* tetragonal Pr6Fe13Sb in I4/mcm: DFT (r2SCAN) unit-cell volume (Z = 4) 1578 Å³
* orthorhombic Cs3AuCl2 in Immm: r2SCAN+rVV10 unit-cell volume (Z = 2) 512.5 Å³
* tetragonal Au2Cu2InAg in I4mm: DFT (PBEsol) unit-cell volume (12 atoms) 202.3 Å³, volume per atom 16.86 Å³
* tetragonal Sc7GaN8 in P4/mmm: DFT (PBEsol) unit-cell volume 175.4 Å³, number of formula units Z 1
* In4PAsSb2 in I-4: DFT (PBEsol) unit-cell volume (16 atoms) 486.8 Å³, volume per atom 30.42 Å³
* SrAlSn in P-6m2: DFT (LDA) unit-cell volume (Z = 1) 82.52 Å³
* La2Bi in I4/mmm: DFT (r2SCAN) unit-cell volume (12 atoms) 412.2 Å³
* tetragonal TiWO5 in I4mm: DFT (r2SCAN) unit-cell volume 242.1 Å³, number of formula units Z 2
* rhombohedral Ti6C3O4 in R-3m: r2SCAN+rVV10 unit-cell volume (hexagonal axes, Z = 3) 402.5 Å³
* trigonal AgTlSe2 in P3m1: DFT (PBEsol) unit-cell volume 114.0 Å³, number of atoms in the cell 4
* cubic Sr4Se3S in Pm-3m: DFT (PBE) unit-cell volume 243.5 Å³, number of formula units Z 1
* tetragonal SrSnN2 in I-42d: DFT (PBE) unit-cell volume 280.2 Å³, number of formula units Z 4